r2SCAN+U+rVV10 gives VBiTlI6 [P312, no. 149] a me* (DOS) of 3.4 m_0, an effective density of states in the conduction band at 300 K of 1.6e+20 cm^-3, an energy distance to the next-lowest conduction band with the same spin orientation of 0.00 eV, an effective mass of holes of 10 m_0, a hole density-of-states effective mass of 8.7 m_0 and a valence band effective density of states Nv at 300 K of 6.5e+20 cm^-3. r2SCAN+U+rVV10 gives MnTl2TeO6 [P-31c, no. 163] a me* (DOS) of 2.1 m_0, an effective density of states in the conduction band at 300 K of 7.5e+19 cm^-3, an energy distance to the next-lowest conduction band with the same spin orientation of 0.03 eV, an effective mass of holes of 0.45 m_0, a hole density-of-states effective mass of 0.43 m_0 and a valence band effective density of states Nv at 300 K of 7.1e+18 cm^-3. r²SCAN predicts that Nb2Te3O11 [P21212, no. 18] has a me* (DOS) of 13 m_0, an effective density of states in the conduction band at 300 K of 1.2e+21 cm^-3, an energy separation between the two lowest conduction bands of 0.00 eV, an effective mass of holes of 1.9 m_0, a hole density-of-states effective mass of 4.9 m_0 and a valence band effective density of states Nv at 300 K of 2.7e+20 cm^-3. r²SCAN gives Ag6W3O20Te4 [C2/c, no. 15] a me* (DOS) of 8.4 m_0, an effective density of states in the conduction band at 300 K of 6.1e+20 cm^-3, an energy separation between the two lowest conduction bands of 0.00 eV, an effective mass of holes of 16 m_0, a hole density-of-states effective mass of 14 m_0 and a valence band effective density of states Nv at 300 K of 1.4e+21 cm^-3. r2SCAN+U+rVV10 gives MnCs2Br2Cl4 [I4/mmm, no. 139] a me* (DOS) of 3.1 m_0, an effective density of states in the conduction band at 300 K of 1.4e+20 cm^-3, an energy distance to the next-lowest conduction band with the same spin orientation of 0.00 eV, an effective mass of holes of 1.8 m_0, a hole density-of-states effective mass of 4.6 m_0 and a valence band effective density of states Nv at 300 K of 2.5e+20 cm^-3. r2SCAN+rVV10 gives K2SiCl6 [Fm-3m, no. 225] a me* (DOS) of 0.52 m_0, an effective density of states in the conduction band at 300 K of 9.4e+18 cm^-3, an energy separation between the two lowest conduction bands of 3.03 eV, an effective mass of holes of 1.8 m_0, a hole density-of-states effective mass of 7.0 m_0 and a valence band effective density of states Nv at 300 K of 4.6e+20 cm^-3. r2SCAN+rVV10 predicts that C12H14Br2CuN2 [P21/c, no. 14] has a me* (DOS) of 17 m_0, an effective density of states in the conduction band at 300 K of 1.8e+21 cm^-3, an energy distance to the next-lowest conduction band with the same spin orientation of 0.00 eV, an effective mass of holes of 14 m_0, a hole density-of-states effective mass of 10 m_0 and a valence band effective density of states Nv at 300 K of 8.1e+20 cm^-3. r2SCAN+rVV10 gives RaPbSe2 [Pmm2] a me* (DOS) of 0.43 m_0, an effective density of states in the conduction band at 300 K of 7.1e+18 cm^-3, an energy separation between the two lowest conduction bands of 0.49 eV, an effective mass of holes of 0.51 m_0, a hole density-of-states effective mass of 1.1 m_0 and a valence band effective density of states Nv at 300 K of 2.7e+19 cm^-3. r²SCAN gives PaLaLiN3 [Cmcm, no. 63] a me* (DOS) of 1.3 m_0, an effective density of states in the conduction band at 300 K of 3.8e+19 cm^-3, an energy separation between the two lowest conduction bands of 0.04 eV, an effective mass of holes of 1.7 m_0, a hole density-of-states effective mass of 3.8 m_0 and a valence band effective density of states Nv at 300 K of 1.8e+20 cm^-3. r2SCAN+U predicts that V2InO6 [C2, no. 5] has a me* (DOS) of 1.9 m_0, an effective density of states in the conduction band at 300 K of 6.6e+19 cm^-3, an energy distance to the next-lowest conduction band with the same spin orientation of 0.30 eV, a separation between the spin-up and spin-down conduction band minima of 0.18 eV, an effective mass of holes of 8.7 m_0 and a hole density-of-states effective mass of 12 m_0. r²SCAN gives dicopper selenide [P43212, no. 96] a me* (DOS) of 0.28 m_0, an effective density of states in the conduction band at 300 K of 3.7e+18 cm^-3, an energy separation between the two lowest conduction bands of 0.19 eV, an effective mass of holes of 1.3 m_0, a hole density-of-states effective mass of 3.3 m_0 and a valence band effective density of states Nv at 300 K of 1.5e+20 cm^-3. As measured, Cu2Se (phase not stated) has a hole mass of 0.5 m_e (300 K). r²SCAN predicts that HgFr2F5 [P4/mmm, no. 123] has a me* (DOS) of 22 m_0, an effective density of states in the conduction band at 300 K of 2.6e+21 cm^-3, an energy distance to the next-lowest conduction band with the same spin orientation of 3.38 eV, an effective mass of holes of 1.4 m_0, a hole density-of-states effective mass of 5.7 m_0 and a valence band effective density of states Nv at 300 K of 3.4e+20 cm^-3. r²SCAN predicts that ThSO7Te [P21/c, no. 14] has a me* (DOS) of 5.3 m_0, an effective density of states in the conduction band at 300 K of 3e+20 cm^-3, an energy separation between the two lowest conduction bands of 0.00 eV, an effective mass of holes of 4.8 m_0, a hole density-of-states effective mass of 5.5 m_0 and a valence band effective density of states Nv at 300 K of 3.3e+20 cm^-3. r²SCAN predicts that Hg2Ta2O7 [Fd-3m] has a me* (DOS) of 0.25 m_0, an effective density of states in the conduction band at 300 K of 3.2e+18 cm^-3, an energy separation between the two lowest conduction bands of 3.03 eV, an effective mass of holes of 1.4 m_0, a hole density-of-states effective mass of 11 m_0 and a valence band effective density of states Nv at 300 K of 8.8e+20 cm^-3. r2SCAN+rVV10 predicts that CuCaCsCl4 [P21/m, no. 11] has a me* (DOS) of 0.44 m_0, an effective density of states in the conduction band at 300 K of 7.4e+18 cm^-3, an energy separation between the two lowest conduction bands of 0.96 eV, an effective mass of holes of 4.7 m_0, a hole density-of-states effective mass of 7.0 m_0 and a valence band effective density of states Nv at 300 K of 4.7e+20 cm^-3. r²SCAN gives RhCsF5 [Imma, no. 74] a me* (DOS) of 40 m_0, an effective density of states in the conduction band at 300 K of 6.3e+21 cm^-3, an energy distance to the next-lowest conduction band with the same spin orientation of 0.46 eV, an effective mass of holes of 5.5 m_0, a hole density-of-states effective mass of 9.9 m_0 and a valence band effective density of states Nv at 300 K of 7.8e+20 cm^-3. r2SCAN+rVV10 predicts that C3H5F5O2S [P21/c, no. 14] has a me* (DOS) of 3.4 m_0, an effective density of states in the conduction band at 300 K of 1.6e+20 cm^-3, an energy separation between the two lowest conduction bands of 0.00 eV, a hole density-of-states effective mass of 28 m_0, a valence band effective density of states Nv at 300 K of 3.8e+21 cm^-3 and a splitting of the top two valence bands of 0.00 eV. r2SCAN+U predicts that MoSrF6 [P312, no. 149] has a me* (DOS) of 16 m_0, an effective density of states in the conduction band at 300 K of 1.5e+21 cm^-3, an energy distance to the next-lowest conduction band with the same spin orientation of 3.33 eV, a separation between the spin-up and spin-down conduction band minima of 1.15 eV, an effective mass of holes of 27 m_0 and a hole density-of-states effective mass of 19 m_0. r²SCAN gives Ti2GeO6 [P42/mnm] a me* (DOS) of 1.7 m_0, an effective density of states in the conduction band at 300 K of 5.8e+19 cm^-3, an energy separation between the two lowest conduction bands of 0.70 eV, an effective mass of holes of 1.8 m_0, a hole density-of-states effective mass of 1.8 m_0 and a valence band effective density of states Nv at 300 K of 6.2e+19 cm^-3. r2SCAN+rVV10 predicts that GaKRb2Cl6 [P-3m1, no. 164] has a me* (DOS) of 0.67 m_0, an effective density of states in the conduction band at 300 K of 1.4e+19 cm^-3, an energy separation between the two lowest conduction bands of 1.70 eV, an effective mass of holes of 3.0 m_0, a hole density-of-states effective mass of 6.1 m_0 and a valence band effective density of states Nv at 300 K of 3.8e+20 cm^-3. r²SCAN gives CuTbS2 [P21/c, no. 14] a me* (DOS) of 0.49 m_0, an effective density of states in the conduction band at 300 K of 8.7e+18 cm^-3, an energy separation between the two lowest conduction bands of 0.93 eV, an effective mass of holes of 0.76 m_0, a hole density-of-states effective mass of 1.0 m_0 and a valence band effective density of states Nv at 300 K of 2.5e+19 cm^-3. r²SCAN gives NaSi2O4(OH)·H2O [Fdd2, no. 43] a me* (DOS) of 0.50 m_0, an effective density of states in the conduction band at 300 K of 9e+18 cm^-3, an energy separation between the two lowest conduction bands of 1.72 eV, an effective mass of holes of 24 m_0, a hole density-of-states effective mass of 19 m_0 and a valence band effective density of states Nv at 300 K of 2.1e+21 cm^-3. r²SCAN gives TiAg3NaS4 [P-43m, no. 215] a me* (DOS) of 4.9 m_0, an effective density of states in the conduction band at 300 K of 2.7e+20 cm^-3, an energy separation between the two lowest conduction bands of 0.12 eV, an effective mass of holes of 0.82 m_0, a hole density-of-states effective mass of 2.0 m_0 and a valence band effective density of states Nv at 300 K of 7.3e+19 cm^-3. r2SCAN+rVV10 gives PuTlLiBr6 [P-31c, no. 163] a me* (DOS) of 15 m_0, an effective density of states in the conduction band at 300 K of 1.5e+21 cm^-3, an energy distance to the next-lowest conduction band with the same spin orientation of 0.00 eV, a separation between the spin-up and spin-down conduction band minima of 1.17 eV, an effective mass of holes of 1.0 m_0 and a hole density-of-states effective mass of 0.62 m_0. r2SCAN+U predicts that AgFeF4 [Cmcm] has a me* (DOS) of 37 m_0, an effective density of states in the conduction band at 300 K of 5.6e+21 cm^-3, an energy distance to the next-lowest conduction band with the same spin orientation of 0.00 eV, an effective mass of holes of 8.2 m_0, a hole density-of-states effective mass of 7.7 m_0 and a valence band effective density of states Nv at 300 K of 5.4e+20 cm^-3. r²SCAN gives potassium hexahydroxostannate(IV) [R-3, no. 148] a me* (DOS) of 0.43 m_0, an effective density of states in the conduction band at 300 K of 7.2e+18 cm^-3, an energy separation between the two lowest conduction bands of 3.62 eV, an effective mass of holes of 6.4 m_0, a hole density-of-states effective mass of 13 m_0 and a valence band effective density of states Nv at 300 K of 1.2e+21 cm^-3. r²SCAN gives TiPtLi4O6 [C2, no. 5] a me* (DOS) of 12 m_0, an effective density of states in the conduction band at 300 K of 1.1e+21 cm^-3, an energy separation between the two lowest conduction bands of 0.01 eV, an effective mass of holes of 3.4 m_0, a hole density-of-states effective mass of 3.6 m_0 and a valence band effective density of states Nv at 300 K of 1.7e+20 cm^-3. r²SCAN gives CuAgSbO4 [Imma, no. 74] a me* (DOS) of 0.19 m_0, an effective density of states in the conduction band at 300 K of 2e+18 cm^-3, an energy distance to the next-lowest conduction band with the same spin orientation of 3.24 eV, a separation between the spin-up and spin-down conduction band minima of 0.10 eV, an effective mass of holes of 4.8 m_0 and a hole density-of-states effective mass of 10 m_0. r2SCAN+rVV10 predicts that Rb6I3Br2Cl [C2/m, no. 12] has a me* (DOS) of 0.37 m_0, an effective density of states in the conduction band at 300 K of 5.7e+18 cm^-3, an energy separation between the two lowest conduction bands of 0.98 eV, an effective mass of holes of 4.1 m_0, a hole density-of-states effective mass of 5.7 m_0 and a valence band effective density of states Nv at 300 K of 3.4e+20 cm^-3. r2SCAN+U gives MoSr3LiO6 [C2/c, no. 15] a me* (DOS) of 1.3 m_0, an effective density of states in the conduction band at 300 K of 3.8e+19 cm^-3, an energy distance to the next-lowest conduction band with the same spin orientation of 0.25 eV, a separation between the spin-up and spin-down conduction band minima of 0.50 eV, an effective mass of holes of 8.9 m_0 and a hole density-of-states effective mass of 7.9 m_0. r2SCAN+U gives Ta2CrMg2O8 [P-1, no. 2] a me* (DOS) of 7.2 m_0, an effective density of states in the conduction band at 300 K of 4.9e+20 cm^-3, an energy distance to the next-lowest conduction band with the same spin orientation of 0.30 eV, a hole density-of-states effective mass of 23 m_0, a valence band effective density of states Nv at 300 K of 2.8e+21 cm^-3 and an energy offset ΔE to the next same-spin valence band of 0.97 eV. r²SCAN gives CeK2As2O6 [P-3m1, no. 164] a me* (DOS) of 48 m_0, an effective density of states in the conduction band at 300 K of 8.3e+21 cm^-3, an energy separation between the two lowest conduction bands of 0.18 eV, an effective mass of holes of 3.0 m_0, a hole density-of-states effective mass of 7.6 m_0 and a valence band effective density of states Nv at 300 K of 5.2e+20 cm^-3.